First-principles data

compound  symmetry  system  theory  result
Sr2ScGaS5  Cmc2_1, No. 36  n-type conduction  HSE06 with spin–orbit coupling  Seebeck coefficient at 300 K (doping 1e+18 per cm³) -454 μV/K; Seebeck coefficient at 300 K (doping 1e+19 per cm³) -261 μV/K; Seebeck coefficient at 300 K (doping 1e+20 per cm³) -110 μV/K; Seebeck coefficient at 300 K (doping 1e+21 per cm³) -27 μV/K
KPO3NH3 (potassium hydrogen phosphoramidate)  P2_1/c, No. 14  n-type conduction  HSE06 with spin–orbit coupling  Seebeck coefficient at 300 K (doping 1e+18 per cm³) -418 μV/K; Seebeck coefficient at 300 K (doping 1e+19 per cm³) -226 μV/K; Seebeck coefficient at 300 K (doping 1e+20 per cm³) -75 μV/K